## Br2S2Y [#2]
r2SCAN with spin–orbit coupling results
valence spin splitting: 0.00 meV
valence spin splitting coefficient α: 0.00 eV Å
conduction spin splitting: 0.00 meV
conduction spin splitting coefficient α: 0.00 eV Å

## w-AlN, Y atom occupying an Al lattice site next to an Y atom occupying an Al lattice site
r2SCAN meta-GGA results
binding energy (positive if they attract) (Y_Al(0) + Y_Al(+1) → Y_Al–Y_Al(+1)): -0.08 eV
binding energy (positive if they attract) (Y_Al(0) + Y_Al(0) → Y_Al–Y_Al(0)): -0.14 eV

## Ag3Fe4Pt2 [#44]
PET-OMat-S (machine-learned potential) results
formation energy: 0.1 eV/atom

## ZnSn2O5 [Cmcm]
r2SCAN meta-GGA results
nearest neighbours (Zn–O): 1.95 Å
nearest neighbours (Sn–O): 2.00 Å

## Al7Y6 [#166]
r2SCAN meta-GGA results
electrons per atom (filled shells, Y 4d): 2.1
band centre from the Fermi level (filled shells, Y 4d): -1.48 eV
electrons per atom (filled shells, Al 3p): 2.3
band centre from the Fermi level (filled shells, Al 3p): -2.80 eV

## C9H14N2O4Pt [#2]
r2SCAN+rVV10 results
electrons per atom (filled shells, N 2p): 3.7
band centre from the valence band top (filled shells, N 2p): -6.12 eV
electrons per atom (filled shells, H 1s): 0.7
band centre from the valence band top (filled shells, H 1s): -5.59 eV
electrons per atom (filled shells, Pt 5d): 8.5
band centre from the valence band top (filled shells, Pt 5d): -1.13 eV

## V2TiO5 [Cmcm]
HSE06 hybrid DFT results
formation energy: -3.0 eV/atom

## rhombohedral FeLaO3 [#167]
HSE12s results
remark: doubtful
theoretical band gap: 3.1 eV